[r²SCAN] AuCu4Th (space group F-43m, No. 216), (111) surface (remark: on the Au side of (111), C next to Th, H to Cu and Th): r2SCAN energy of CH4 fragments coadsorbed on neighboring sites = 0.74 eV